* cubic Cs2TlFeF6 in Fm-3m: r2SCAN+U and HSE06 highest polar longitudinal frequency 510 cm-1
* YSi2N3 in P21/c: r2SCAN meta-GGA energy of formation -1.38 eV per atom
* Y2MoO6(010)/ZrSe3(001), lattice match 2: r2SCAN+rVV10 work of separation 0.325 J/m², shortest distance across 3.07 Å, interface dipole 0.332 eV
* Cmcm Zr3AlN(010) on 4H SiC(10-10): r2SCAN+rVV10 with HSE06 band edges (remark: this method failed a lab check: a barrier's change between two metals on one substrate) electron barrier 1.72 eV, hole barrier 1.42 eV